SrLaSi4 (P2/c); DFT-LDA; unit cell volume (12 atoms): 252.9 Å³; volume per atom: 21.08 Å³
GeNb$_{3}$C$_{3}$Sn (#156); rVV10; cell volume V (Z = 1): 142.1 Å³
Ca2N (R-3m); r²SCAN+rVV10; conventional cell volume (hexagonal axes): 213.1 Å³; number of formula units Z: 3; volume per atom: 23.68 Å³
CuSnF6 (P-1); DFT (r2SCAN); unit cell volume: 104.0 Å³; number of formula units Z: 1
ZnHgSSe (P3m1); Stillinger-Weber (force field); unit cell volume (4 atoms): 96.05 Å³
LaIrAs (I41md); MS0; unit cell volume: 261.3 Å³; number of formula units Z: 4
gallium niobate (GaNbO$_{4}$) (#30); AM05; unit cell volume: 128.8 Å³; number of formula units Z: 2
YScAl$_{2}$P$_{4}$ (#166); DFT (PBEsol); unit cell volume (hexagonal axes): 861.5 Å³; number of formula units Z: 6
TiMo$_{7}$ (#123); DFT (r2SCAN); unit-cell volume (8 atoms): 124.8 Å³
ScRu$_{2}$P$_{2}$ (#139); DFT (r2SCAN); unit cell volume (Z = 2): 146.8 Å³; volume per atom: 14.68 Å³
Mg₃SSeTe (P3m1); SevenNet-0 (machine-learned potential); unit cell volume (Z = 1): 167.3 Å³; volume per atom: 27.88 Å³
Nb$_{2}$TaAu$_{2}$ (#139); r²SCAN+SOC; conventional cell volume: 175.9 Å³; number of formula units Z: 2
Rb$_{2}$Cr$_{2}$UO$_{10}$ (#2); DFT (r2SCAN); unit-cell volume (60 atoms): 1081 Å³
silver bismuth sulfide (AgBiS$_{2}$) (#166); DFT (r2SCAN); volume of the unit cell (hexagonal axes): 267.0 Å³; number of atoms in the cell: 12
Na$_{4}$CuAs$_{2}$ (#166); DFT (PBE); volume of the unit cell (hexagonal axes): 552.1 Å³; number of atoms in the cell: 21; volume per atom: 26.29 Å³
MgHgTe2 (P-4m2); PET-OMat-S (machine-learned potential); unit cell volume: 142.5 Å³; number of formula units Z: 1
TiPtCu$_{2}$ (#123); DFT (PBEsol); unit cell volume: 53.69 Å³; number of atoms in the cell: 4
Nb$_{2}$TaC$_{2}$ (#15); r²SCAN+D3(BJ)-ATM; cell volume (20 atoms): 259.1 Å³; volume per atom: 12.95 Å³
sarcopside Fe3(PO4)2 (P21/c); r²SCAN+U; conventional cell volume: 303.7 Å³; number of formula units Z: 2
MgPb3Se2Te2 (R3m); DFT (r2SCAN); volume of the conventional unit cell (hexagonal axes, 24 atoms): 717.9 Å³; volume per atom: 29.91 Å³
Tl2CuSbS4 (I-42m); hybrid DFT (HSE06); unit cell volume (16 atoms): 456.2 Å³
Ba$_{2}$CuCl$_{6}$ (#139); DFT (PBEsol); unit-cell volume: 436.9 Å³; number of atoms in the cell: 18; volume per atom: 24.27 Å³
Mg$_{6}$Pd$_{2}$Al (#164); r²SCAN+SOC; conventional cell volume (Z = 1): 161.9 Å³; volume per atom: 17.99 Å³
TaWReS$_{6}$ (#8); rVV10; conventional cell volume (18 atoms): 337.9 Å³